Simulation summary

Sm₃ReO₈ (space group P2₁/c, No. 14); r²SCAN; principal component of the electric field gradient at the rhenium site: 11.8 ×10²¹ V/m²; Re quadrupolar asymmetry parameter ηQ: 0.54; absolute value of the nuclear quadrupole coupling constant of rhenium: 553 MHz; frequency of the uppermost Re NQR line: 158 MHz
Ni₆RuCu (space group P4/mmm, No. 123); r²SCAN; local magnetic moment on Ru: 1.59 Bohr magnetons
Nb₂Ni₃Zn (space group Fmmm, No. 69); r²SCAN; DOS at EF: 0.66 per eV per atom
AgCu2RuF8 (space group P-1); r²SCAN; C11: 63.1 GPa; C12: 45.5 GPa; C13: 40.4 GPa; C22: 67.9 GPa; C23: 47.2 GPa; C33: 91.5 GPa
divanadium pentoxide (space group C2/m, No. 12); r2SCAN+SOC; ratio of electrical conductivity to relaxation time at 900 K without doping: 9.7e-05 ×10¹⁸ per Ω m s
Ag₆InGa₈ (space group R-3, No. 148); r²SCAN; resistivity–mean free path product along the worst axis: 23.8 ×10⁻¹⁶ Ω m²
YTaRh2 (space group P4/mmm); r²SCAN; absorption cross section per unit volume of a small sphere in water from 400 to 700 nm: 14 μm²/μm³; absorption cross section per unit volume of a small sphere in water from 700 to 1350 nm: 5.7 μm²/μm³
Tl2PdHgCl6 (space group C2/m), (010) surface, 10.2 Å film; GGA-PBEsol; calculated electronic band gap: 1.4 eV
Ba₂HfZrO₆ (space group Fm-3m, No. 225), neutral Hfᵢ center, 40-site supercell, all Δμ = 0 relative to the elemental phases; GGA-PBEsol (remark: doubtful: two programs disagree under PBEsol); energy of formation: 7.4 eV
Ti₃MoZn₂ (space group Cmmm, No. 65); r²SCAN; real part of the dielectric constant at a wavelength of 633 nm: 5.4; imaginary part of the dielectric function at 633 nm: 25
ZrSi₀.₆₅Ge₀.₃₅O₄ (space group I4₁/a, No. 88), random mixed crystal; r²SCAN; mean nearest-neighbour Ge–O distance: 1.76 angstrom; mean nearest-neighbour Si–O distance: 1.65 angstrom
C₁₀H₁₇Cl₅ORuS₂ (space group P-1, No. 2); HSE; calculated minimum vertical gap between the valence and conduction bands: 4.16 eV; calculated energy gap including spin-orbit interaction: 4.11 eV
Ta₂Fe (space group P-3m1, No. 164); r²SCAN; plasma energy ħω_p: 2.84 eV; Fermi-surface rms average of vF: 2.42 ×10⁵ m/s; ρ0λ product: 16.2 ×10⁻¹⁶ Ω m²; minimum unscreened plasma frequency: 2.70 eV; maximum plasma frequency: 2.90 eV; best-axis ρλ: 15.7 ×10⁻¹⁶ Ω m²
CaLaAl4 (space group F-43m); r²SCAN; C11: 122 GPa; C12: 36.0 GPa; C44: 40.5 GPa
Ca₂SbF (space group Cmce, No. 64); r2SCAN+rVV10; Sb 5s orbital occupancy per atom: 1.8; occupied Sb 5s band centre relative to the VBM: -8.68 eV; Sb 5p orbital occupancy per atom: 4.9; occupied Sb 5p band centre relative to the VBM: -1.78 eV; F 2p orbital occupancy per atom: 5.8; occupied F 2p band centre relative to the VBM: -7.75 eV
Ca₄Si₂O₇F₂ (space group P2₁/c, No. 14), N(O) center, 4e site (0.44, 0.23, 0.62); r2SCAN with HSE06 band edges (remark: further charges may be stable); (-1/0) CTL above the VBM: 2.57 eV; (-1/0) CTL below the CBM: 3.88 eV
WMoSe4 (space group Pmma), neutral Se vacancy, Se-rich; HSE06+D3; energy of formation: 3.3 eV
Sr₂Au₃GaSn₄ (space group P-4m2, No. 115); r²SCAN; CIELAB lightness L*: 78; a* (CIELAB colour): 2; colour coordinate b*: 3; CIELAB chroma: 3
C14 TiZn₂ (space group P6₃/mmc, No. 194), (10-10) surface plane, terminated by half a layer of Zn, with 2 Zn and Ti₂Zn beneath; r²SCAN; outward relaxation of surface Zn atoms relative to the slab center: -0.28 angstrom
CdFe₂Br₈ (space group C2/m, No. 12); r2SCAN+U+rVV10; volume: 31 Å3/atom
Sc6SbAs2S3 (space group C2/m); r²SCAN; principal component of the electric field gradient at the antimony site: 2.60 ×10²¹ V/m²; Sb quadrupolar asymmetry parameter ηQ: 0.08; absolute value of the nuclear quadrupole coupling constant of antimony: 34.2 MHz; frequency of the uppermost Sb NQR line: 10.2 MHz; principal component of the electric field gradient at the arsenic site: 0.64 ×10²¹ V/m²; As quadrupolar asymmetry parameter ηQ: 0.49
Al₆P₃AsSb₂ (space group Pm, No. 6); GGA-PBEsol; calculated largest Eg near the Fermi energy: 0.646 eV; calculated highest occupied to lowest unoccupied eigenvalue gap: 0.646 eV
In4PAsSb2 (space group Pmm2), at 3 GPa; r2SCANh; calculated Eg^dir: 0.756 eV
SrMn₂O₆ (space group P-31m, No. 162); r2SCAN+U; spontaneous magnetization: 0.41 T; P(EF): 100 %